DFT results

According to DFT (r2SCAN), trinickel phosphide (Ni3P) [Cmcm, orthorhombic] has an energy above hull of 7 meV/atom, a cohesive energy of 4.77 eV/atom, a states at Fermi level of 0.39 per eV per atom, an unenhanced Sommerfeld coefficient of 3.68 mJ/(mol K²) and a density of 8.01 g/cm³. When Ni3P (I-4) is measured, the Sommerfeld coefficient is 5.76 mJ/(mol K²) (single crystal) and the density is 7.9 g/cm³ (pycnometry).
At the DFT (r2SCAN) level, MnAlB [C2/m, monoclinic] shows an energy above hull of 143 meV/atom, a cohesive energy of 4.53 eV/atom, a states at Fermi level of 0.05 per eV per atom, an unenhanced Sommerfeld coefficient of 0.33 mJ/(mol K²) and a density of 4.93 g/cm³.
At the DFT (r2SCAN) level, Y2Pd3Zn5 [C2/c, monoclinic] shows an energy above hull of 54 meV/atom, a cohesive energy of 3.39 eV/atom, a states at Fermi level of 0.39 per eV per atom, an unenhanced Sommerfeld coefficient of 9.2 mJ/(mol K²) and a density of 7.73 g/cm³.
According to DFT (r2SCAN), monoclinic gadolinium(III) oxide (Gd2O3) has a vibrational entropy (50 K) of 11.5 J/(mol K), a vibrational entropy (100 K) of 36.0 J/(mol K), a vibrational entropy (200 K) of 84.0 J/(mol K), a vibrational entropy (298 K) of 122.5 J/(mol K), a vibrational entropy (600 K) of 201.5 J/(mol K) and a vibrational entropy (1000 K) of 263.5 J/(mol K). Measurements on it find a standard entropy of 150.6 J/(mol K) (monoclinic, 298 K).
According to r2SCAN+rVV10, MnSbSe4 [C2/m] has a vibrational entropy (50 K) of 27.6 J/(mol K), a vibrational entropy (100 K) of 81.6 J/(mol K), a vibrational entropy (200 K) of 165.6 J/(mol K), a vibrational entropy (298 K) of 221.4 J/(mol K), a vibrational entropy (600 K) of 323.4 J/(mol K) and a vibrational entropy (1000 K) of 399.6 J/(mol K).
At the PBEsol+DMFT level, Zr2VFe3 [R-3m, rhombohedral] shows an electronic heat capacity coefficient γ of 51.264 mJ/(mol K²).
According to DFT (r2SCAN), Rb2NaAl3F12 [P21/m] has a vibrational entropy (50 K) of 45 J/(mol K), a vibrational entropy (100 K) of 130 J/(mol K), a vibrational entropy (200 K) of 290 J/(mol K), a vibrational entropy (298 K) of 423 J/(mol K), a vibrational entropy (600 K) of 698 J/(mol K) and a vibrational entropy (1000 K) of 920 J/(mol K).
According to DFT (r2SCAN), Sr3Mg2Cu2P4 [P-3m1, trigonal] has an isochoric heat capacity (50 K) of 66 J/(mol K), an isochoric heat capacity (100 K) of 157 J/(mol K), an isochoric heat capacity (200 K) of 231 J/(mol K), an isochoric heat capacity (298 K) of 253 J/(mol K), an isochoric heat capacity (600 K) of 268 J/(mol K) and an isochoric heat capacity (1000 K) of 273 J/(mol K).
At the DFT (r2SCAN) level, La2Ir5Ge3 [Ibam, orthorhombic] shows an energy above hull of 51 meV/atom, a cohesive energy of 6.25 eV/atom, a states at Fermi level of 0.56 per eV per atom, an unenhanced Sommerfeld coefficient of 13.3 mJ/(mol K²), a density of 12.9 g/cm³ and a formation energy with spin-orbit coupling of -0.728 eV/atom.
At the r2SCAN+rVV10, harmonic level, ordered HgTe0.25S0.75 [Pmn21, orthorhombic] shows a ratio of the lowest phonon gap's upper edge to its lower (1 if there is no gap) by r2SCAN of 1.27, a zero-point energy by r2SCAN of 24.0 meV per atom and a vibrational entropy at 298 K by r2SCAN of 96.2 J/(mol K).
At the DFT (r2SCAN) level, LaRhPdIn2 [P4/nmm] shows an energy above hull of 58 meV/atom, a cohesive energy of 4.36 eV/atom, a states at Fermi level of 0.57 per eV per atom, an unenhanced Sommerfeld coefficient of 6.70 mJ/(mol K²) and a density of 8.55 g/cm³.
At the r2SCAN+rVV10 level, Na3NpTi2Te6 [C2/m, monoclinic] shows an energy above hull of 23 meV/atom, a cohesive energy of 3.84 eV/atom, a states at Fermi level of 0.09 per eV per atom, an unenhanced Sommerfeld coefficient of 2.4 mJ/(mol K²), a density of 5.62 g/cm³ and a formation energy with spin-orbit coupling of -1.056 eV/atom.
At the r2SCAN+U level, Na4FeRhO6 [C2] shows an energy above hull of 15 meV/atom, a states at Fermi level of 0.17 per eV per atom, an unenhanced Sommerfeld coefficient of 4.7 mJ/(mol K²) and a density of 4.36 g/cm³.
According to PET-OMAD-S (machine-learned potential), MgAg2Te2 [P-3m1, trigonal] has an entropy at 298.15 K of 230.55 J/(mol K).
According to DFT (r2SCAN), LaAu2Ge2 [P4/nmm] has an energy above hull of 0.0 meV/atom, a cohesive energy of 4.35 eV/atom, a states at Fermi level of 0.30 per eV per atom, an unenhanced Sommerfeld coefficient of 3.55 mJ/(mol K²), a density of 10.68 g/cm³ and a formation energy with spin-orbit coupling of -0.669 eV/atom.
At the r2SCAN+rVV10 level, NH4CN7 [P21, monoclinic] shows a vibrational entropy (50 K) of 20 J/(mol K), a vibrational entropy (100 K) of 56 J/(mol K), a vibrational entropy (200 K) of 118 J/(mol K), a vibrational entropy (298 K) of 169 J/(mol K), a vibrational entropy (600 K) of 292 J/(mol K) and a vibrational entropy (1000 K) of 413 J/(mol K).
According to r2SCAN+rVV10, PdV4Te8 [R-3m, rhombohedral] has an energy above hull of 146 meV/atom, a cohesive energy of 3.79 eV/atom, a states at Fermi level of 0.68 per eV per atom, an unenhanced Sommerfeld coefficient of 20.8 mJ/(mol K²), a density of 6.68 g/cm³ and a formation energy with spin-orbit coupling of -0.386 eV/atom.
According to PET-MAD, harmonic, on a structure that the potential relaxed and DFT didn't, Ba2SnGeO6 [P212121] has a ratio of the lowest phonon gap's upper edge to its lower (1 if there is no gap) by a learned potential of 1.05, a zero-point energy by a learned potential of 58.9 meV per atom and a vibrational entropy at 298 K by a learned potential of 249 J/(mol K).
According to DFT (r2SCAN), SnIrSe [P21/c] has a vibrational entropy (50 K) of 8.7 J/(mol K), a vibrational entropy (100 K) of 32.4 J/(mol K), a vibrational entropy (200 K) of 73.2 J/(mol K), a vibrational entropy (298 K) of 100.5 J/(mol K), a vibrational entropy (600 K) of 151.2 J/(mol K) and a vibrational entropy (1000 K) of 189.3 J/(mol K).
At the DFT (r2SCAN) level, ordered Ga0.5Al0.5P [I-42d, tetragonal] shows an isochoric heat capacity (50 K) of 7.2 J/(mol K), an isochoric heat capacity (100 K) of 18.8 J/(mol K), an isochoric heat capacity (200 K) of 35.2 J/(mol K), an isochoric heat capacity (298 K) of 42.0 J/(mol K), an isochoric heat capacity (600 K) of 47.8 J/(mol K) and an isochoric heat capacity (1000 K) of 49.0 J/(mol K).
At the DFT (r2SCAN) level, In2MoO6 [P42/mnm, tetragonal] shows an isochoric heat capacity (50 K) of 27.0 J/(mol K), an isochoric heat capacity (100 K) of 72.9 J/(mol K), an isochoric heat capacity (200 K) of 139.5 J/(mol K), an isochoric heat capacity (298 K) of 173.7 J/(mol K), an isochoric heat capacity (600 K) of 208.8 J/(mol K) and an isochoric heat capacity (1000 K) of 218.7 J/(mol K).
At the DFT (r2SCAN) level, ordered Hf0.5Ti1.5Mn [P4/mmm, tetragonal] shows an energy above hull of 71 meV/atom, a cohesive energy of 4.50 eV/atom, a states at Fermi level of 1.25 per eV per atom, an unenhanced Sommerfeld coefficient of 8.85 mJ/(mol K²), a density of 7.31 g/cm³ and a formation energy with spin-orbit coupling of -0.027 eV/atom.
According to DFT (r2SCAN), Pt7Sn3 [C2/m] has an energy above hull of 78 meV/atom, a cohesive energy of 5.31 eV/atom, a states at Fermi level of 0.24 per eV per atom, an unenhanced Sommerfeld coefficient of 5.7 mJ/(mol K²), a density of 16.88 g/cm³ and a formation energy with spin-orbit coupling of -0.312 eV/atom.
According to DFT (r2SCAN), KNa2BO3 [Pmmn, orthorhombic] has an isochoric heat capacity (50 K) of 25.9 J/(mol K), an isochoric heat capacity (100 K) of 68.6 J/(mol K), an isochoric heat capacity (200 K) of 110.6 J/(mol K), an isochoric heat capacity (298 K) of 130.2 J/(mol K), an isochoric heat capacity (600 K) of 156.8 J/(mol K) and an isochoric heat capacity (1000 K) of 167.3 J/(mol K).
At the DFT (r2SCAN) level, CaZn [Cmcm, orthorhombic] shows an isochoric heat capacity (50 K) of 20.8 J/(mol K), an isochoric heat capacity (100 K) of 38.4 J/(mol K), an isochoric heat capacity (200 K) of 46.6 J/(mol K), an isochoric heat capacity (298 K) of 48.4 J/(mol K), an isochoric heat capacity (600 K) of 49.4 J/(mol K) and an isochoric heat capacity (1000 K) of 49.8 J/(mol K).
According to DFT (r2SCAN), BaRhAsO6 [P312, trigonal] has a vibrational entropy (50 K) of 16.2 J/(mol K), a vibrational entropy (100 K) of 49.5 J/(mol K), a vibrational entropy (200 K) of 117.0 J/(mol K), a vibrational entropy (298 K) of 176.4 J/(mol K), a vibrational entropy (600 K) of 308.7 J/(mol K) and a vibrational entropy (1000 K) of 417.6 J/(mol K).
At the DFT (r2SCAN) level, V6Mo5Cr [Cmmm, orthorhombic] shows an energy above hull of 24 meV/atom, a cohesive energy of 5.06 eV/atom, a states at Fermi level of 0.62 per eV per atom, an unenhanced Sommerfeld coefficient of 17.4 mJ/(mol K²) and a density of 8.23 g/cm³.
At the r2SCAN, harmonic level, Zr2Sb [I4/mmm] shows a ratio of the lowest phonon gap's upper edge to its lower (1 if there is no gap) by r2SCAN of 1, a zero-point energy by r2SCAN of 27.7 meV per atom and a vibrational entropy at 298 K by r2SCAN of 107.1 J/(mol K).
At the DFT (r2SCAN) level, BaAu2Al3 [C2/m, monoclinic] shows an energy above hull of 43 meV/atom, a cohesive energy of 3.84 eV/atom, a states at Fermi level of 0.39 per eV per atom, an unenhanced Sommerfeld coefficient of 5.58 mJ/(mol K²), a density of 7.55 g/cm³ and a formation energy with spin-orbit coupling of -0.594 eV/atom.
At the DFT (r2SCAN) level, AgIn alloyed with Pt at 2 of 10 Ag positions (remark: it fails the test of stability) shows a volume change on forming from the elements of -4.16 %, a heat of formation of -0.112 eV/atom and an energy above competing phases of 0.10 eV/atom.
At the PBEsol+DMFT level, TiTaNbRh [F-43m, cubic] shows an electronic heat capacity coefficient γ of 10.508 mJ/(mol K²).
According to DFT (r2SCAN), amorphous Zr78Si22 (remark: a learned potential made the glass) has a states at Fermi level of 0.91 per eV per atom and a bare Sommerfeld coefficient of 2.6 ×10⁻⁴ k_B/K per atom.